Simulation summary

monoclinic Ba3ScNp2O9 [Cm, #8]; r²SCAN+U; volume per atom 16.0 A^3/atom
TaVIr6Al4 [I4/mmm], +1.2% uniaxial strain along [001]; SevenNet-0 (machine-learned potential); volume per atom 14.2 A^3/atom
orthorhombic Pd3Ag3Au2 [Immm, #71]; DFT-r2SCAN; absorption cross section per particle volume (C_abs/V) for a small sphere immersed in water, 400 to 700 nm 22 μm²/μm³; absorption cross section per particle volume (C_abs/V) for a small sphere immersed in water, 700 to 1350 nm 5.0 μm²/μm³
PbF2(110)/cubic La2O3(110) stack; r²SCAN+rVV10; work of interfacial separation 1.48 J/m²; shortest distance across the interface 2.28 Å; dipole potential step across the interface 1.41 eV
monoclinic CaY2Au2AgIn3 [Cm, #8]; HISS; calculated electronic band gap 0.00 eV
1L-Bi2Te2Se/1L-SnSe2; r²SCAN+rVV10; interlayer binding energy per unit area 13.5 meV/Å^2; interlayer distance d 3.54 Å; interlayer dipole step -0.0822 eV
monoclinic Rb2U2ZrSe6 [C2/m, #12]; DFT-HSE06; calculated electronic band gap 0.36 eV
Ti2PdSb [P4/mmm]; DFT-r2SCAN; 3d-projected electron count per Ti site in the occupied bands 3.0; Ti 3d-band center vs. E_F (occupied states) -1.87 eV; 4d-projected electron count per Pd site in the occupied bands 9.3; Pd 4d-band center vs. E_F (occupied states) -3.67 eV; 5s-projected electron count per Sb site in the occupied bands 1.5; Sb 5s-band center vs. E_F (occupied states) -10.75 eV
zinc-blende InSb [F-43m], +3.6% uniaxial strain along [110], other dimensions held; DFT (LDA); elastic strain energy 9.948 meV atom⁻¹; uniaxial stress (tension positive) 2.649 GPa
tetragonal Na2Li(NH2)3 [P4_2/m, #84]; DFT-r2SCAN (remark: without LO-TO splitting); highest-frequency Γ mode without LO–TO splitting 3499 1/cm
Dion–Jacobson layered perovskite RbCa2Ta3O10, electrons as charge carriers; r²SCAN + SOC; thermopower S with 1e+18 carriers/cm³ at 600 K -498 μV/K; thermopower S with 1e+19 carriers/cm³ at 600 K -300 μV/K; thermopower S with 1e+20 carriers/cm³ at 600 K -115 μV/K
triclinic Cr(PO4)F [P-1, #2]; r²SCAN+U; bulk modulus K 58 GPa
orthorhombic Ca2ZnAsP [Cmc2_1, #36]; DFT-r2SCAN; unsigned quadrupole coupling constant (QCC) of As 78.7 MHz; highest As NQR frequency 40.1 MHz; zz component of the P electric-field-gradient tensor in its principal axis system 4.99 ×10²¹ V/m²; P quadrupolar asymmetry parameter η_Q 0.68
orthorhombic Hf6Nb2CrIn3 [Cmmm, #65]; DFT-r2SCAN; volume per atom 20.3 A^3/atom
monoclinic RbNdW2O8 [C2/c, #15], T/K = 300; DFT-r2SCAN; cubic anharmonicity of the forces at classical thermal amplitudes as a percentage of the harmonic term 15; percent 4-phonon contribution to τ⁻¹ of heat-carrying phonons 7; percentage contribution of tunneling to thermal conductivity 11
monoclinic BiVO4(11-1)/MgAl2C2(10-11) heterostructure; r²SCAN+rVV10 with HSE06 band edges; hole barrier from BiVO4 into MgAl2C2 -2.38 eV; electron barrier from MgAl2C2 into BiVO4 -1.77 eV